Compound  Symmetry  Theory  Result
Be4As2S  P3m1  r2SCAN+rVV10  volume of the unit cell (7 atoms) 102.8 Å³; volume per atom 14.69 Å³
orthorhombic Ti<sub>3</sub>O<sub>3</sub>N<sub>2</sub>  #63  DFT-r2SCAN  volume of the unit cell 365.4 Å³; number of atoms in the cell 32; volume per atom 11.42 Å³
cubic MgAuGa  #216  DFT-r2SCAN  volume of the unit cell 237.8 Å³; number of atoms in the cell 12
tetragonal HfZrN<sub>2</sub>  #99  PET-MAD-S 1.6 (machine-learned potential)  volume of the unit cell 142.8 Å³; number of formula units Z 3